Computed values

Calculations on ZrIrGe [Pnma] with r2SCAN yield a volume of the unit cell of 201.2 Å³, a number of atoms in the cell of 12 and a volume per atom of 16.77 Å³.
Calculations on NaMgPb [P6̄2m] with PBE yield a volume of the unit cell of 242.3 Å³ and a number of atoms in the cell of 9.